DFT results

compound	symmetry	method	remark	result
Al₂Ag₃Ca	P6/mmm, #191	r2SCAN	-	conventional cell volume (6 atoms) 118.1 Å³
hafnium pentatelluride (HfTe₅)	Cmcm, #63	PBE+D3(BJ)	-	unit cell volume 761.3 Å³; number of atoms in the cell 24
TiGeSiO6	P2	rigid-ion Morse (force field)	-	unit cell volume 149.6 Å³; number of formula units Z 1; volume per atom 16.62 Å³
WLuO₄	Cmmm, #65	r2SCAN-L	-	cell volume 152.4 Å³; number of atoms in the cell 12
GeNF	Pca2₁, #29	r2SCAN+D4	-	volume of the conventional unit cell (Z = 4) 150.7 Å³
Y₆N₅F	C2/m, #12	r2SCAN	-	unit cell volume (Z = 2) 352.8 Å³
ZnMgSi₂O₆	R3, #146	r2SCAN	-	unit cell volume (hexagonal axes) 266.0 Å³; number of formula units Z 3
MgLiCsO₂	C2/m, #12	HISS	-	volume of the unit cell 301.3 Å³; number of formula units Z 4; volume per atom 15.07 Å³
Pb₃Mg₂S₃Se₂	R-3m, #166	PBEsol	-	unit cell volume (hexagonal axes) 704.6 Å³; number of atoms in the cell 30
cerium(III) oxychloride (CeOCl)	P4/nmm, #129	MACE-MPA-0 (machine-learned potential)	-	cell volume 112.7 Å³; number of formula units Z 2
NaHCl₂	R-3m, #166	r2SCAN+rVV10	-	unit-cell volume (hexagonal axes) 265.6 Å³; number of atoms in the cell 12; volume per atom 22.13 Å³
yttrium iron garnet (Y₃Fe₅O₁₂)	Ia-3d, #230	rVV10	-	volume of the conventional unit cell (160 atoms) 1925 Å³
Ga₄Zr₃LuLa₂	C222, #21	HSE06	-	unit cell volume 489.9 Å³; number of atoms in the cell 20
Y₂MoO₁₂Se₃	P-1, #2	r2SCAN+rVV10	-	unit cell volume (36 atoms) 466.2 Å³
Bi₂STe₂	P2/m, #10	LDA	-	volume of the unit cell 300.8 Å³; number of formula units Z 2
C₆N₆O₃	P6₃/m, #176	MACE-MPA-0+D3(BJ) (machine-learned potential)	-	unit cell volume 423.6 Å³; number of atoms in the cell 30; volume per atom 14.12 Å³
Cu₂BeGeS₄	I-4, #82	PBEsol	-	unit cell volume (16 atoms) 269.1 Å³
BeLi₂GeO₄	Pmn2₁, #31	r2SCAN	-	cell volume V 147.7 Å³; number of atoms in the cell 16
RbIO3	R3m	r2SCAN+rVV10	-	volume of the unit cell (hexagonal axes) 270.3 Å³; number of formula units Z 3
FeCoRu2Ga4	I4mm	r2SCAN	doubtful	unit cell volume 414.4 Å³; number of atoms in the cell 32; volume per atom 12.95 Å³
Rh₃Ho₂Ge₅	Ibam, #72	r2SCAN	-	volume of the conventional unit cell 703.2 Å³; number of atoms in the cell 40
Cu₃RhPt₂	P4/mmm, #123	MACE-MPA-0 (machine-learned potential)	-	cell volume V (Z = 1) 82.07 Å³
SnGe₂S₃	Immm, #71	WC	-	cell volume V (12 atoms) 254.4 Å³
InGa4PSb4	R3m	PET-OMat-S (machine-learned potential)	-	conventional cell volume (hexagonal axes, 30 atoms) 883.4 Å³
MnNb₂Zr	Immm, #71	r2SCAN	-	conventional cell volume 137.1 Å³; number of formula units Z 2; volume per atom 17.14 Å³
anti-Ruddlesden-Popper Ca₄Sb₂O	-	r2SCAN	-	unit cell volume (Z = 2) 357.4 Å³
ZrBeSi	P63/mmc	LDA	-	unit cell volume (6 atoms) 83.98 Å³
WTl₃O₃F₃	Pc, #7	r2SCAN+rVV10	-	cell volume 355.2 Å³; number of formula units Z 2; volume per atom 17.76 Å³
AlPtNb	Cmcm, #63	r2SCAN	-	conventional cell volume 375.8 Å³; number of atoms in the cell 24
RhIrO4	P21/c	r2SCAN	-	volume of the conventional unit cell 125.9 Å³; number of atoms in the cell 12; volume per atom 10.49 Å³
NaH₃NBr	P2₁, #4	PBEsol	-	conventional cell volume (12 atoms) 195.1 Å³; volume per atom 16.26 Å³
Zr₂BS MAX phase	-	r2SCAN	-	unit-cell volume 132.3 Å³; number of formula units Z 2